DFT results

According to r2SCAN+rVV10, ClSeTi [P2<sub>1</sub>/m, no. 11] has an E<sub>exfol</sub> of 16.6 meV Å⁻².